DFT results

Compound, Space group, Functional, Remark, M_tot [μB per formula unit]
rutile CrO2, P42/mnm, r2SCAN+U, -, 2.00
VPd6Au5, Cmmm, r2SCAN meta-GGA, -, 0.00
Pr₆MoO₁₂, R3̄, r2SCAN meta-GGA, 4f moments left out, 0.00
Ac3AlTe6, P21212, r2SCAN meta-GGA, -, 0.00
Bi2ZnO4, P42/mbc, r2SCAN+rVV10, -, 0.00
NpAsP, P4/nmm, r2SCAN meta-GGA, -, 0.00
Rb₃MnNp₂Te₆, C2/m, r2SCAN+rVV10, -, 12.0
SmCoGa, P4/nmm, PBEsol+SOC, another spin order may be lower, 5.90
Cs₂MnBr₆, Fm3̄m, TASK, other calculations of this phase find no net moment, 2.99
Ba₂IrCoCd₄, Amm2, DFT-LDA, another spin order may be lower, 0.81
BaTc₂Ge₂, I4/mmm, r2SCAN meta-GGA, -, 0.00
GdVOSe₂, C2/m, r2SCAN meta-GGA, -, 0.00
GeSi₇, P6₃mc, r2SCAN+rVV10, -, 0.00
Ru₂Co₃Ni₃, P4̄m2, DFT (PBEsol), another spin order may be lower, 8.76
Gd₂HfCu₉, R3̄m, PBE+U, another spin order may be lower, 14.59
RbAu3Se2, P-3m1, DFT (PBEsol), -, 0.00